First-principles data

Task: estimate the r²SCAN result for Zr₂FeP in Amm2.
Answer: resistivity times mean free path along worst axis 39.0 ×10⁻¹⁶ Ω m²

Q: What does r²SCAN give for La₂Ir₂Zn₃ in C2/m?
A: The resistivity times mean free path along worst axis is 27.4 ×10⁻¹⁶ Ω m².

Task: estimate the r2SCAN+rVV10 result for RbAgTeCl₆ in P312.
Answer: electron mass (in the ab plane) 2.6 m_e and electron mass (along c) 1.4 m_e

Q: What does r²SCAN give for Nb₈Ni₂PdSb₄ in I4̄2m?
A: The field gradient Vzz (Sb) is -3.88 ×10²¹ V/m², the field gradient's asymmetry (Sb) is 0.36, the quadrupole coupling size (Sb) is 50.9 MHz and the highest NQR line (Sb) is 14.9 MHz.

Q: What does r²SCAN give for La₃Pt₈Sn₃ in C2/m?
A: The nearest neighbours (Pt–Sn) is 2.61 Å, the nearest neighbours (Pt–Pt) is 2.70 Å and the nearest neighbours (La–Pt) is 2.99 Å.

Task: estimate the r2SCAN with spin–orbit coupling result for Fr₂NiSe₂ in Immm.
Answer: valence spin splitting 0.00 meV, valence spin splitting coefficient α 0.00 eV Å, conduction spin splitting 0.00 meV and conduction spin splitting coefficient α 0.00 eV Å

Task: estimate the r²SCAN result for Sc₆FeS₂ in P6̄2m.
Answer: permittivity at 633 nm (ε1) 1.2 and permittivity at 633 nm (ε2) 16

Task: estimate the r2SCAN+rVV10 result for CuGaTeSe in Cc.
Answer: percent change of axes for 1 percent of volume (a) 0.34, percent change of axes for 1 percent of volume (b) 0.34 and percent change of axes for 1 percent of volume (c) 0.32

Q: What does r2SCAN+rVV10 with HSE06 band edges give for a Se vacancy defect (Vac_Se) in Si₂Se in Cmcm (growth conditions giving the lowest defect formation energy)?
A: The formation energy with Fermi level in mid gap is 2.02 eV.

Q: What does r2SCAN+rVV10 with HSE06 band edges give for a Mg atom occupying a Cu lattice site (Mg_Cu) in KCuS in Pnma?
A: The unpaired electrons (charge +1) is 0.00 and the unpaired electrons (charge 0) is 1.

Task: estimate the r²SCAN result for the (100) surface of Ni7RhAs7Se8S in P1.
Answer: surface energy 0.46 J/m2

Q: What does r²SCAN give for BaMg3Pt2 in C2/m?
A: The width of hyperbolic range is 0.00 eV and the mean interband ε2 from 800 to 2500 nm is 44.